Compound	Space group	Theory	Remark	Total spin moment [μB per formula unit]
C15 ZrFe2	Fd-3m	DFT-PBEsol	-	2.91
PrMg5Pt3	Amm2	DFT-PBEsol	4f moments left out	0.00
DyNiPt3Al5	Cm	DFT (r2SCAN)	4f moments left out	0.00
BaZnOTe	Cmcm	DFT (r2SCAN)	-	0.00
KSr2Nb3Os8Sn5	P4/mmm	DFT (r2SCAN)	-	0.32
TlSe-type TlInS2	I4/mcm	hybrid DFT (HSE06)	-	0.00
CsNpSe2F	P21/m	r2SCAN+rVV10	-	0.00
CsRbGeF4	Pnma	r2SCAN+rVV10	-	0.00